First-principles data

With DFT-r2SCAN, we obtain for CaLaSn2 (Amm2) a plasma frequency of 2.43 eV, an rms Fermi velocity ⟨v_F²⟩^(1/2) of 3.23 ×10⁵ m/s, a λ × ρ0 of 29.3 ×10⁻¹⁶ Ω m², a smallest principal plasma frequency of 1.38 eV, a max. plasma freq. of 3.45 eV and a best-axis ρλ of 15.9 ×10⁻¹⁶ Ω m². With DFT-r2SCAN, we obtain for Pd2AuIn2 (P4/mbm, #127) a plasma frequency of 5.81 eV, an rms Fermi velocity ⟨v_F²⟩^(1/2) of 8.32 ×10⁵ m/s, a λ × ρ0 of 13.0 ×10⁻¹⁶ Ω m², a smallest principal plasma frequency of 5.67 eV, a max. plasma freq. of 6.08 eV and a best-axis ρλ of 10.8 ×10⁻¹⁶ Ω m². Calculations on HfZn12 (I4/mmm, #139) with DFT-r2SCAN yield a plasma frequency of 5.49 eV, an rms Fermi velocity ⟨v_F²⟩^(1/2) of 8.43 ×10⁵ m/s, a λ × ρ0 of 15.2 ×10⁻¹⁶ Ω m², a smallest principal plasma frequency of 5.03 eV, a max. plasma freq. of 6.30 eV and a best-axis ρλ of 11.6 ×10⁻¹⁶ Ω m². Calculations on Ag5Ga3 (Immm, #71) with DFT-r2SCAN yield a plasma frequency of 6.58 eV, an rms Fermi velocity ⟨v_F²⟩^(1/2) of 11.6 ×10⁵ m/s, a λ × ρ0 of 13.9 ×10⁻¹⁶ Ω m², a smallest principal plasma frequency of 5.63 eV, a max. plasma freq. of 7.52 eV and a best-axis ρλ of 11.7 ×10⁻¹⁶ Ω m².